crystal  symmetry  theory  remark  result  lab value
spinel CdCr2S4  Fd-3m  DFT (r2SCAN)  -  highest lattice vibrational frequency 389 cm-1; centroid of the phonon DOS 238 cm-1; Debye temperature ΘD based on the mean phonon frequency ⟨ω⟩ 456 K; max. phononic bandgap width 0 cm-1; zero-point vibrational energy (ZPVE) 44.2 meV per atom; gravimetric heat capacity at constant volume (298 K) 0.448 J/(g K)  Debye temperature 415 K (calorimetric, from heat capacity, 172-673 K)
SnS2  R-3m  r2SCAN+rVV10  -  highest lattice vibrational frequency 362 cm-1; centroid of the phonon DOS 213 cm-1; Debye temperature ΘD based on the mean phonon frequency ⟨ω⟩ 408 K; max. phononic bandgap width 11 cm-1; zero-point vibrational energy (ZPVE) 39.5 meV per atom; gravimetric heat capacity at constant volume (298 K) 0.370 J/(g K)  -
MgCrN2 (magnesium chromium nitride)  P63/mmc  DFT (r2SCAN)  -  highest lattice vibrational frequency 807 cm-1; centroid of the phonon DOS 473 cm-1; Debye temperature ΘD based on the mean phonon frequency ⟨ω⟩ 908 K; max. phononic bandgap width 14 cm-1; zero-point vibrational energy (ZPVE) 88.0 meV per atom; gravimetric heat capacity at constant volume (298 K) 0.628 J/(g K)  -
CaRuO3  Pnma  DFT (r2SCAN)  may be too low, without LO-TO splitting  highest lattice vibrational frequency 616 cm-1  -
SrCaZnSbAs  Cmc21  r2SCAN+rVV10  -  highest lattice vibrational frequency 236 cm-1; highest Γ-point LO phonon wavenumber 236 cm-1; centroid of the phonon DOS 133 cm-1; Debye temperature ΘD based on the mean phonon frequency ⟨ω⟩ 255 K; max. phononic bandgap width 0 cm-1; zero-point vibrational energy (ZPVE) 24.7 meV per atom  -
Ba3Sc2O5S  P4/mmm  DFT (r2SCAN)  -  highest lattice vibrational frequency 772 cm-1; highest Γ-point LO phonon wavenumber 772 cm-1; centroid of the phonon DOS 258 cm-1; Debye temperature ΘD based on the mean phonon frequency ⟨ω⟩ 496 K; max. phononic bandgap width 46 cm-1; zero-point vibrational energy (ZPVE) 48.1 meV per atom  -
BaMgSi (barium magnesium silicide)  Pnma  DFT (r2SCAN)  may be too low, without LO-TO splitting  highest lattice vibrational frequency 275 cm-1  -
Bi2MgCrO6 (bismuth magnesium chromium oxide)  P-1  r2SCAN+U  has imaginary modes; may be too low, without LO-TO splitting  highest lattice vibrational frequency 665 cm-1  -
Hf4CN3  Pm-3m  DFT (r2SCAN)  -  highest lattice vibrational frequency 636 cm-1; centroid of the phonon DOS 330 cm-1; Debye temperature ΘD based on the mean phonon frequency ⟨ω⟩ 633 K; max. phononic bandgap width 254 cm-1; zero-point vibrational energy (ZPVE) 61.4 meV per atom; gravimetric heat capacity at constant volume (298 K) 0.204 J/(g K)  -
MgNi2O4 (magnesium nickel oxide)  I41/amd  r2SCAN+U  may be too low, without LO-TO splitting  highest lattice vibrational frequency 700 cm-1  -
Rb2GeS3  C2/m  r2SCAN+rVV10  -  highest lattice vibrational frequency 466 cm-1; highest Γ-point LO phonon wavenumber 466 cm-1; centroid of the phonon DOS 165 cm-1; Debye temperature ΘD based on the mean phonon frequency ⟨ω⟩ 317 K; max. phononic bandgap width 51 cm-1; zero-point vibrational energy (ZPVE) 30.8 meV per atom  -
MgSn2O3 (magnesium tin oxide)  Pnma  DFT (r2SCAN)  -  highest lattice vibrational frequency 589 cm-1; highest Γ-point LO phonon wavenumber 585 cm-1; centroid of the phonon DOS 295 cm-1; Debye temperature ΘD based on the mean phonon frequency ⟨ω⟩ 566 K; max. phononic bandgap width 23 cm-1; zero-point vibrational energy (ZPVE) 54.9 meV per atom  -